Computed values

Ga/3C-SiC(110)
functional: r²SCAN with HSE06 band edges
remark: this method failed its lab check
n-type SBH: 0.73 eV
p-type SBH: 1.49 eV

1L-HfS2 supported on Tl(0001)
functional: r²SCAN+rVV10
work per unit area to rigidly separate the interface: 0.553 J/m^2
interface distance d: 2.939 Å
contact work function: 3.585 eV
change in E_vac after adding the 2D layer: 1.458 eV

alpha-quartz SiO2 (P3221, #154), phosphorus-on-silicon substitution paired with an arsenic-on-silicon substitution (P_Si–As_Si)
functional: PBE0
remark: the host may rearrange around As_Si–P_Si(0); the host may rearrange around As_Si–P_Si(-2)
(0/2−) defect level above the top of the valence band: 7.23 eV

ordered GaAs0.2Sb0.8 (Cm, #8)
functional: HSE06
remark: doubtful: it includes the strain energy of another functional's geometry
E_form: -0.28 eV atom⁻¹

CaAgAu2 (P4/mmm, #123)
functional: r²SCAN
Ca-site Vzz: -0.01 ×10²¹ V/m²
Ag-site Vzz: 5.95 ×10²¹ V/m²
EFG asymmetry parameter η at the Ag site: 0.00

Rb3Mn2F7 (I4/mmm, #139)
functional: r²SCAN+U
E_above_hull: 0.0 meV/atom
volumetric mass density: 4.13 g/cm3

ordered InAs0.5Sb0.5 (I-42d, #122)
functional: MS-B86bl
remark: doubtful: it includes the strain energy of another functional's geometry
E_form: -0.16 eV atom⁻¹

ordered Hf0.5Zr2.5Ru2 (P4/mmm, #123)
functional: r²SCAN
E_form: -0.56 eV atom⁻¹

TeO3 (R-3c), Mo on Te's site
functional: r²SCAN with HSE06 band edges
number of unpaired electrons (q = +3): 1
number of unpaired electrons (q = +2): 0.00
number of unpaired electrons (q = 0): 0.00

C12H22Br2MgN10O6 (P-1, #2)
functional: r²SCAN+rVV10
1s orbital population per H atom (occupied states): 0.5
centroid of the occupied H 1s PDOS (E_VBM = 0): -6.44 eV
4p orbital population per Br atom (occupied states): 5.7
centroid of the occupied Br 4p PDOS (E_VBM = 0): -0.45 eV

Ta4Cr (I4/m, #87)
functional: r²SCAN
first-neighbor distance r(Ta–Cr): 2.69 Å

Ba2Pt6AlSi (R-3m, #166)
functional: r²SCAN
plasma frequency: 3.28 eV
Fermi-surface rms average of vF: 3.68 ×10⁵ m/s
ρ0λ product: 23.1 ×10⁻¹⁶ Ω m²
minimum unscreened plasma frequency: 1.64 eV
Drude plasma energy (maximum over directions): 3.84 eV
ρλ product along the best axis: 17.6 ×10⁻¹⁶ Ω m²

K2CeSbSe4 (P2/m, #10)
functional: HSE06
calculated VBM–CBM gap: 1.92 eV

TiNbCoSi2 (I-4m2, #119)
functional: PBEsol
remark: without LO-TO splitting
highest phonon wavenumber at q = 0 (without LO–TO splitting): 552 cm-1

ScAgS2 (P3m1)
functional: PET-MAD-S 1.6 (machine-learned potential)
lowest Γ-point phonon frequency excluding acoustic modes (imaginary reported as negative): 46.55 cm-1

HfSc2Pt2Ag3 (Amm2, #38), 5 GPa
functional: HSE06
calculated VBM–CBM gap: 0.00 eV

ordered In0.5Ga0.5F2 (C2/c, #15), neutral vacant fluorine site (Va_F), 8f position, fractional coordinates 0.11, 0.37, 0.92, fluorine-rich environment
functional: r²SCAN
formation energy before relaxation: 5.44 eV
ΔM_tot: 1 μB

La2O2(SO4) (C2/c, #15)
functional: r²SCAN
per-axis rms displacement of La atoms from equilibrium at 298 K: 0.077 Å
per-axis rms displacement of S atoms from equilibrium at 298 K: 0.080 Å
per-axis rms displacement of O atoms from equilibrium at 298 K: 0.103 Å

Bi2Ge3O9 (P63/m, #176)
functional: r²SCAN
Bi-projected ⟨ωph⟩: 106 cm-1
Ge-projected ⟨ωph⟩: 300 cm-1
O-projected ⟨ωph⟩: 444 cm-1

Rb3Ho2BiS6 (C2/m, #12)
functional: r²SCAN+rVV10
Bi-site Vzz: -5.30 ×10²¹ V/m²
EFG asymmetry parameter η at the Bi site: 0.04
Bi quadrupolar coupling constant CQ (absolute value): 54.1 MHz
position of the highest-frequency peak in the bismuth NQR spectrum: 9.01 MHz

Cs2GeO3 (C2/m, #12), temperature: 300
functional: Boltzmann equation in r²SCAN
average κL (r2SCAN, 300 K): 0.70 W m⁻¹ K⁻¹
lattice thermal conductivity along the least conductive direction at 300 K (BTE, r2SCAN): 0.62 W m⁻¹ K⁻¹
κL,max/κL,min at 300 K (r2SCAN, BTE): 1.30
average relative linewidth ⟨Γ/ω⟩ at 300 K from the r2SCAN phonon Boltzmann equation: 7.77 %
fraction of the phonon thermal conductivity carried by interband tunneling at 300 K (r2SCAN BTE): 26.45 %

HfZrMoTiO8 (P222), -0.8% uniaxial strain along [010]
functional: PBEsol+DMFT
maximum long-time d-shell magnetic moment in the paramagnetic phase: 1.779 μB
largest instantaneous d-shell moment m_inst: 2.135 μB

Mg2FeNbO6 (R3, #146)
functional: r²SCAN+U and HSE06
remark: signs depend on the cell's orientation
piezoelectric coefficient e11: -0.06 C/m2
piezoelectric coefficient e14: 0.22 C/m2
piezoelectric coefficient e15: 1.50 C/m2
piezoelectric coefficient e22: 0.64 C/m2
piezoelectric coefficient e31: 0.40 C/m2
piezoelectric coefficient e33: 1.37 C/m2

CaYAsSe (R3m, #160), T = 300 K
functional: r²SCAN+rVV10
intragrain lattice thermal conductivity along a for a grain size of 100 nm: 7.5 W m⁻¹ K⁻¹
grain-interior phonon thermal conductivity parallel to b at 100 nm grain size: 7.5 W m⁻¹ K⁻¹
phonon thermal conductivity in the c direction inside one 100 nm grain: 4.7 W m⁻¹ K⁻¹

BiCuPdSe3 (P212121, #19), magnesium-on-copper substitution (Mg_Cu), under the most favorable growth conditions for the defect
functional: r²SCAN with HSE06 band edges
remark: further charges may be stable
energy of defect formation with the Fermi level at the gap centre: 0.45 eV

Ba2Mg4AgIn3 (P-4m2, #115)
functional: r²SCAN
width of the hyperbolic frequency range: 0.00 eV
average interband contribution to Im(ε) in the 800–2500 nm range: 34

ordered Hg0.5Zn0.5As2 (P21/c, #14)
functional: HSE06
E_form: -0.12 eV atom⁻¹

chalcopyrite CdSiAs2, vacant arsenic site (Va_As)
functional: r²SCAN with HSE06 band edges
emission linewidth at 300 K for electron capture by the 0 charge state: 0.23 eV

AuIrTe2 (R-3m, #166)
functional: r²SCAN+rVV10
E_form: -0.13 eV atom⁻¹

Mg5HfPd6 (Immm, #71)
functional: r²SCAN
width of the hyperbolic frequency range: 0.00 eV
average interband contribution to Im(ε) in the 800–2500 nm range: 42

ScIrPdZn (F-43m, #216)
functional: r²SCAN
density of states at the Fermi level with spin-orbit coupling: 0.27 per eV per atom

1T-HfTe2 (P-3m1, #164)
functional: r²SCAN+rVV10
linear thermal expansion coefficient αa at 300 K: 13.3 ppm/K
αb (300 K): 13.3 ppm/K
coefficient of thermal expansion (CTE) in the c direction at 300 K: 16.7 ppm/K